Simulation summary

Y$_{4}$GeSe$_{3}$ (I4/mmm) by r²SCAN → modulus of elasticity in shear 50 GPa, Young modulus 125 GPa
Cs$_{3}$Rb(O$_{2}$)$_{4}$ (I-42m) by r²SCAN → modulus of elasticity in shear 3 GPa, Young modulus 8 GPa
CaPd3Ga2 (P6/mmm) by r²SCAN → modulus of elasticity in shear 57.5 GPa, Young modulus 148 GPa, Poisson's ratio 0.29, density ρ 7.76 g cm⁻³, bulk modulus B 116 GPa, universal elastic anisotropy index 0.07
TaTc (Pm-3m) by r²SCAN → modulus of elasticity in shear 142 GPa, Young modulus 364 GPa
TaNb$_{4}$Se$_{2}$S$_{2}$ (C2/m) by r²SCAN → modulus of elasticity in shear 65 GPa, Young modulus 167 GPa
Ni$_{11}$IrTa$_{6}$Te$_{12}$ (Cm) by r2SCAN+rVV10 → modulus of elasticity in shear 29 GPa, Young modulus 74 GPa
Hf$_{2}$Se$_{3}$ (Cc) by r²SCAN → modulus of elasticity in shear 47 GPa, Young modulus 116 GPa
Ba$_{2}$GeN$_{2}$ (Cmce) by r²SCAN → modulus of elasticity in shear 20.1 GPa, Young modulus 53.1 GPa, Poisson's ratio 0.32, density ρ 5.56 g cm⁻³, bulk modulus B 49.8 GPa, universal elastic anisotropy index 0.58
Sr8Rh5 (Pm-3m) by r²SCAN → modulus of elasticity in shear 14.0 GPa, Young modulus 37.3 GPa, Poisson's ratio 0.34, density ρ 5.29 g cm⁻³, bulk modulus B 37.8 GPa, universal elastic anisotropy index 2.6
MgPtBi (F-43m) by r²SCAN → modulus of elasticity in shear 33 GPa, Young modulus 88 GPa
AgBiPtS$_{3}$ (P2$_{1}$2$_{1}$2$_{1}$) by r²SCAN → modulus of elasticity in shear 16.5 GPa, Young modulus 43.8 GPa, Poisson's ratio 0.33, density ρ 7.68 g cm⁻³, bulk modulus B 39.2 GPa, universal elastic anisotropy index 1.6
Sr$_{2}$Pt$_{8}$Ge (Amm2) by r²SCAN → modulus of elasticity in shear 54.9 GPa, Young modulus 147 GPa, Poisson's ratio 0.34, density ρ 14.3 g cm⁻³, bulk modulus B 153 GPa, universal elastic anisotropy index 0.12
SrHfBi$_{2}$ (R-3m) by r2SCAN+rVV10 → modulus of elasticity in shear 31.2 GPa, Young modulus 78.2 GPa, Poisson's ratio 0.25, density ρ 9.04 g cm⁻³, bulk modulus B 53.1 GPa, universal elastic anisotropy index 1.7
Sc12PdIn3 (P4/mmm) by r²SCAN → modulus of elasticity in shear 33.3 GPa, Young modulus 85.9 GPa, Poisson's ratio 0.29, density ρ 4.57 g cm⁻³, bulk modulus B 67.7 GPa, universal elastic anisotropy index 0.98
Ba$_{2}$Pt$_{3}$AgSi$_{4}$ (P-4m2) by r²SCAN → modulus of elasticity in shear 42.8 GPa, Young modulus 113 GPa, Poisson's ratio 0.31, density ρ 8.96 g cm⁻³, bulk modulus B 99.7 GPa, universal elastic anisotropy index 0.68
C$_{4}$H$_{14}$MgN$_{2}$O$_{10}$P$_{2}$ (P2$_{1}$) by r2SCAN+rVV10 → modulus of elasticity in shear 17.4 GPa, Young modulus 44.5 GPa, Poisson's ratio 0.28, density ρ 1.99 g cm⁻³, bulk modulus B 32.4 GPa, universal elastic anisotropy index 0.39